| Formula | Space group | System | Functional | Remark | Result | observed |
|---|---|---|---|---|---|---|
| orthorhombic YBi2TaO7 (yttrium bismuth tantalum oxide) | Imma | - | r2SCAN | - | field gradient Vzz (Y) 14.7 ×10²¹ V/m²; field gradient's asymmetry (Y) 0.24; field gradient Vzz (Ta) 15.3 ×10²¹ V/m²; field gradient's asymmetry (Ta) 0.88; quadrupole coupling size (Ta) 1176 MHz; highest NQR line (Ta) 231 MHz | - |
| La2AuGe3 | C2/m | - | r2SCAN | - | unscreened plasma energy of free electrons 2.62 eV; least unscreened plasma energy over polarisations 2.40 eV; lowest plasmon 13.18 eV; sunlight absorbed by an opaque piece 50 %; daylight through a 10 nm film 26 %; width of hyperbolic range 0.00 eV | - |
| orthorhombic SrCaSi (strontium calcium silicide) | Pnma | strontium vacancy, in the growth that favours it most | r2SCAN with HSE06 band edges | further charges may be stable | formation energy with Fermi level at valence band top (charge +2) 2.57 eV; formation energy with Fermi level at valence band top (charge +1) 2.82 eV; formation energy with Fermi level at valence band top (charge -2) 2.85 eV | - |
| cubic Gd3Sb5O12 | I-43m | - | r2SCAN | - | other spins edge below the valence band top 0.01 eV; other spins edge above the conduction band bottom 0.01 eV | - |
| tetragonal Pb3SnTe4 (lead tin telluride) | P4/mmm | - | r2SCAN+rVV10 shifted to the HSE06 gap | - | refractive index at 589 nm (across c) 6.55; refractive index at 589 nm (along c) 7.65 | - |
| orthorhombic BaTeSe | Imm2 | - | r2SCAN+rVV10 | - | colour CIELAB (L*) 61; colour CIELAB (a*) 5; colour CIELAB (b*) 2; colour CIELAB (C*) 5 | - |
| hexagonal PuCl3 (plutonium trichloride) | P63/m | - | r2SCAN+U | - | energy above hull 0.0 meV/atom; density 5.68 g/cm³ | density 5.7 g/cm³ (hexagonal, 293 K) |
| orthorhombic Mg3HgSe4 (magnesium mercury selenide) | Pmn21 | substitutional fluorine impurity at the selenium site, site 4b at 0.24 0.34 0.87, in the growth that favours it most | r2SCAN+rVV10 with HSE06 band edges | further charges may be stable | formation energy with Fermi level at valence band top (charge +1) 0.15 eV; formation energy with Fermi level at valence band top (charge -1) 3.74 eV | - |
| orthorhombic Ti-Fe-Ga compound TiFe4Ga3 | Pmmm | - | r2SCAN | - | elastic constant (C11) 170 GPa; elastic constant (C12) 95.1 GPa; elastic constant (C13) 96.7 GPa; elastic constant (C22) 169 GPa; elastic constant (C23) 136 GPa; elastic constant (C33) 166 GPa | - |
| cubic ZnSe2(110)/skutterudite CoSb3(110) junction | - | - | r2SCAN+rVV10 | - | shortest distance across 2.28 Å | - |
| monoclinic Na3Cd2SbS6 | C2/m | - | r2SCAN shifted to the HSE06 gap | - | refractive index at 589 nm (nearly perpendicular to the ab plane) 2.54; refractive index at 589 nm (along b) 2.67; refractive index at 589 nm (at 6° from a) 2.71 | - |
| orthorhombic SrZnO2 (strontium zinc oxide) | Pnma | - | r2SCAN | - | strongest infrared line 319 cm-1; strongest infrared line's intensity 504 km/mol; total infrared intensity 2243 km/mol; highest polar longitudinal frequency 654 cm-1 | - |
| triclinic C18H12Dy2O14 | P-1 | - | r2SCAN+rVV10 | - | elastic constant (C24) 6.7 GPa; elastic constant (C25) -8.9 GPa; elastic constant (C26) -11.4 GPa; elastic constant (C34) 21.6 GPa; elastic constant (C35) -12.2 GPa; elastic constant (C36) 5.3 GPa | - |
| Ba2CoMnAl2F14 | C2/c | - | r2SCAN+U | - | energy above hull 0.0 meV/atom; density 4.64 g/cm³ | - |
| hexagonal V2Cr3Ge (vanadium chromium germanide) | P63/mmc | - | r2SCAN | - | interband ε2 (3 eV) 24; interband ε2 (5 eV) 9.0 | - |
| amorphous Ti56Ni32Fe12 | - | - | r2SCAN | a learned potential made the glass | density 6.18 g/cm³ | - |
| trigonal RbCdAlBr6 (rubidium cadmium aluminum bromide) | P312 | - | r2SCAN | - | lowest optical phonon at the zone centre (negative if imaginary) 36.92 cm⁻¹; mean electronic relative permittivity 2.950; long-wavelength refractive index (mean over directions) 1.718; birefringence (extraordinary less ordinary index) -0.147 | - |
| CmSF | P4/nmm | - | r2SCAN | - | electron density of states mass 0.53 m_e; effective density of conduction states at 300 K 9.6e+18 per cm³; distance to the next conduction band of its spin 0.93 eV; hole mass 0.75 m_e; hole density of states mass 2.0 m_e; effective density of valence states at 300 K 7.4e+19 per cm³ | - |
| monoclinic Ba2(H2PO3)2(C2O4) | C2/c | - | r2SCAN+rVV10 | - | electron mass (at 8° from the normal to the ab plane) 3.3 m_e; electron mass (at 8° from a) 4.9 m_e; electron mass (along b) 7.9 m_e | - |
| monoclinic HfZr2Ni4P4 (hafnium zirconium nickel phosphide) | Pm | - | r2SCAN | - | states at the Fermi level per eV per atom of its element (Hf 5d) 0.25; states at the Fermi level per eV per atom of its element (Zr 4d) 0.37; states at the Fermi level per eV per atom of its element (Ni 3d) 0.22; states at the Fermi level per eV per atom of its element (P 3p) 0.082 | - |
| tetragonal In2BP3 | I-4m2 | -3% uniaxial strain along [001] | TPSS | - | theoretical band gap 0.29 eV | - |
| tetragonal Zr-Rh-Pt-Ga compound ZrRhPtGa | I-4m2 | - | r2SCAN | - | states at the Fermi level per eV per atom of its element (Zr 4d) 0.17; states at the Fermi level per eV per atom of its element (Rh 4d) 0.14; states at the Fermi level per eV per atom of its element (Pt 5d) 0.084; states at the Fermi level per eV per atom of its element (Ga 4s) 0.003; states at the Fermi level per eV per atom of its element (Ga 4p) 0.12 | - |
| KTlTe | Pnma | - | r2SCAN+rVV10 | - | mean Bader charge (K) 0.80 e; mean Bader charge (Tl) 0.25 e; mean Bader charge (Te) -1.04 e | - |
| monoclinic ZnMoO4 (zinc molybdate) | C2/c | free carriers (electrons) | r2SCAN + spin-orbit coupling | - | Seebeck coefficient at 300 K (doping 1e+18 per cm³) -671 μV/K; Seebeck coefficient at 300 K (doping 1e+19 per cm³) -473 μV/K; Seebeck coefficient at 300 K (doping 1e+20 per cm³) -277 μV/K; Seebeck coefficient at 300 K (doping 1e+21 per cm³) -101 μV/K | - |